Computed values

In3Y5Sr in #193 / r2SCAN / energy above the ground-state hull 40 meV/atom / crystal binding energy relative to isolated atoms 3.74 eV per atom / electronic density of states at the Fermi level N(EF) 0.44 per eV per atom / unenhanced Sommerfeld coefficient γ 9.27 mJ/(mol K²) / ρ_calc 5.49 g/cc
HfPd2P2 in P-3m1 / PBEsol+DMFT / γ 7.580 mJ/(mol K²)
Cd3PCl3 in #164 / r2SCAN+rVV10 / phonon contribution to the entropy (T = 50 K) 53.2 J/(mol K) / phonon contribution to the entropy (T = 100 K) 121.1 J/(mol K) / phonon contribution to the entropy (T = 200 K) 218.4 J/(mol K) / phonon contribution to the entropy (T = 298 K) 282.1 J/(mol K) / phonon contribution to the entropy (T = 600 K) 400.4 J/(mol K) / phonon contribution to the entropy (T = 1000 K) 488.6 J/(mol K)
CoGeTe3 in #148 / r2SCAN+rVV10 / phonon contribution to the entropy (T = 50 K) 25.5 J/(mol K) / phonon contribution to the entropy (T = 100 K) 70.5 J/(mol K) / phonon contribution to the entropy (T = 200 K) 140.0 J/(mol K) / phonon contribution to the entropy (T = 298 K) 186.0 J/(mol K) / phonon contribution to the entropy (T = 600 K) 270.5 J/(mol K) / phonon contribution to the entropy (T = 1000 K) 334.0 J/(mol K)
CdPd2Ca2 in #71 / r2SCAN / energy above the ground-state hull 0.0 meV/atom / crystal binding energy relative to isolated atoms 3.36 eV per atom / electronic density of states at the Fermi level N(EF) 0.40 per eV per atom / unenhanced Sommerfeld coefficient γ 4.75 mJ/(mol K²) / ρ_calc 5.95 g/cc
FeCoCuF6 in #102 / r2SCAN+U / phonon contribution to the entropy (T = 50 K) 15.3 J/(mol K) / phonon contribution to the entropy (T = 100 K) 59.4 J/(mol K) / phonon contribution to the entropy (T = 200 K) 152.1 J/(mol K) / phonon contribution to the entropy (T = 298 K) 224.1 J/(mol K) / phonon contribution to the entropy (T = 600 K) 369.9 J/(mol K) / phonon contribution to the entropy (T = 1000 K) 481.5 J/(mol K)
ZrIrCoAl in F-43m / PBEsol+DMFT / γ 21.956 mJ/(mol K²)
Ni2Mg2Ca3As4 in #164 / r2SCAN / energy above the ground-state hull 45 meV/atom / crystal binding energy relative to isolated atoms 3.74 eV per atom / electronic density of states at the Fermi level N(EF) 0.37 per eV per atom / unenhanced Sommerfeld coefficient γ 9.7 mJ/(mol K²) / ρ_calc 4.24 g/cc
IrCaPN in #129 / r2SCAN / energy above the ground-state hull 0.0 meV/atom / crystal binding energy relative to isolated atoms 5.50 eV per atom / electronic density of states at the Fermi level N(EF) 0.15 per eV per atom / unenhanced Sommerfeld coefficient γ 1.44 mJ/(mol K²) / ρ_calc 7.61 g/cc / ΔHf (incl. SOC) -1.139 eV per atom
vanadium diphosphide (VP2) in #12 / r2SCAN / energy above the ground-state hull 0.0 meV/atom / crystal binding energy relative to isolated atoms 4.47 eV per atom / electronic density of states at the Fermi level N(EF) 0.11 per eV per atom / unenhanced Sommerfeld coefficient γ 0.75 mJ/(mol K²) / ρ_calc 4.59 g/cc; vs experimental value: density 4.557 g/cm³ (X-ray)
Ir2ZrMg in #123 / r2SCAN / energy above the ground-state hull 42 meV/atom / crystal binding energy relative to isolated atoms 6.21 eV per atom / electronic density of states at the Fermi level N(EF) 0.29 per eV per atom / unenhanced Sommerfeld coefficient γ 2.76 mJ/(mol K²) / ρ_calc 12.68 g/cc / ΔHf (incl. SOC) -0.778 eV per atom
NiRh2Te4 in Fd-3m / r2SCAN / energy above the ground-state hull 0.0 meV/atom / crystal binding energy relative to isolated atoms 3.93 eV per atom / electronic density of states at the Fermi level N(EF) 0.34 per eV per atom / unenhanced Sommerfeld coefficient γ 5.60 mJ/(mol K²) / ρ_calc 8.06 g/cc / ΔHf (incl. SOC) -0.408 eV per atom